CaSn2As2 (R-3m) was studied in r2SCAN+rVV10, where its current spin polarization P (majority minus minority) equals 0.00 %, its √⟨v_F²⟩ equals 3.78 10⁵ m/s, its minimum plasma frequency over all directions equals 0.80 eV, its bulk resistivity times mean free path, ρ0λ equals 214.8 10⁻¹⁶ Ω m², its ρλ along the best axis equals 193.8 10⁻¹⁶ Ω m² and its ρλ along the worst axis equals 274.3 10⁻¹⁶ Ω m².
ordered Hg0.2Cd0.4Zn0.4 (R-3m) was studied in r2SCAN+rVV10, where its current spin polarization P (majority minus minority) equals 0.00 %, its √⟨v_F²⟩ equals 13.05 10⁵ m/s, its minimum plasma frequency over all directions equals 8.44 eV, its bulk resistivity times mean free path, ρ0λ equals 9.6 10⁻¹⁶ Ω m², its ρλ along the best axis equals 9.5 10⁻¹⁶ Ω m² and its ρλ along the worst axis equals 9.9 10⁻¹⁶ Ω m².